Compound	Space group	Functional	Cell volume V (16 atoms) [Å³]
CdGePBi	I2_12_12_1	PET-OMat-S (machine-learned potential)	465.0